First-principles data

compound  space group  theory  remark  result
BiTaO4  P2/c  r²SCAN+rVV10  -  unit cell volume 157.8 Å³; number of atoms in the cell 12
ZnCdGa  No. 129  r²SCAN+D3(BJ)-ATM  -  unit cell volume (Z = 2) 110.1 Å³
La$_{2}$PdZn$_{2}$  No. 12  r²SCAN  -  unit cell volume (10 atoms) 228.0 Å³
HfZr$_{3}$Al$_{4}$  No. 8  GGA-PBEsol  -  unit cell volume 304.4 Å³; number of formula units Z 2
RbNaTe  No. 129  PET-OMat-S (machine-learned potential)  -  unit cell volume (6 atoms) 230.7 Å³; volume per atom 38.45 Å³
Fe$_{8}$Co$_{4}$PbGe$_{3}$  No. 215  HSE  -  unit cell volume (Z = 1) 206.8 Å³
Cs$_{3}$Bi$_{2}$CuS$_{5}$  No. 13  r²SCANh  -  unit cell volume (Z = 2) 703.6 Å³
In$_{5}$AlSb$_{6}$  No. 8  PET-OMat-S (machine-learned potential)  -  unit cell volume 850.4 Å³; number of formula units Z 2
Sc(OH)$_{2}$Br  No. 194  r²SCAN+rVV10  -  unit cell volume 138.8 Å³; number of atoms in the cell 12; volume per atom 11.57 Å³
Ta$_{2}$Ti$_{2}$CN  No. 6  GGA-PBE  -  unit cell volume (Z = 1) 79.31 Å³
SrBaMgPAs  Cmc21  GGA-PBEsol  -  unit cell volume (Z = 4) 574.4 Å³
SnMg2F6  P-62m  r²SCAN  -  unit cell volume 121.4 Å³; number of formula units Z 1
Sb$_{2}$S$_{3}$ (diantimony trisulfide)  No. 166  LDA  -  unit cell volume (hexagonal axes, 15 atoms) 339.6 Å³; volume per atom 22.64 Å³
Ba2LaNbO6  C2/m  SevenNet-l3i5+D3(BJ) (machine-learned potential)  -  unit cell volume (Z = 2) 327.2 Å³
Cs$_{2}$NaLaBr$_{6}$ (cesium sodium lanthanum bromide)  No. 87  HSEsol  -  unit cell volume 750.4 Å³; number of atoms in the cell 20; volume per atom 37.52 Å³
Sc$_{4}$Zn$_{6}$SiGe  No. 42  vdW-DF-C09  -  unit cell volume 790.3 Å³; number of formula units Z 4
Ga4NPAs2  I-42m  PET-OMat-S (machine-learned potential)  -  unit cell volume 311.2 Å³; number of atoms in the cell 16; volume per atom 19.45 Å³
Li$_{2}$SiS$_{3}$  No. 9  LC-ωPBE  -  unit cell volume (Z = 4) 456.7 Å³
jamesonite Pb$_{4}$FeSb$_{6}$S$_{14}$  -  BLYP  it relaxed far from the starting structure  unit cell volume (50 atoms) 1443 Å³
Ni2GaAs  Pmn21  GGA-PBE  -  unit cell volume 110.7 Å³; number of atoms in the cell 8
α-elemental iron  -  GGA-PBE  -  unit cell volume 23.03 Å³; number of atoms in the cell 2
Mg$_{6}$Zn$_{2}$In  No. 71  r²SCAN  -  unit cell volume 749.2 Å³; number of formula units Z 4; volume per atom 20.81 Å³
Li$_{4}$MgPd$_{6}$Ag$_{4}$Si$_{16}$  No. 216  r²SCAN  -  unit cell volume (124 atoms) 1939 Å³
NaAgTiF$_{6}$  No. 163  r²SCAN  -  unit cell volume (Z = 2) 252.2 Å³; volume per atom 14.01 Å³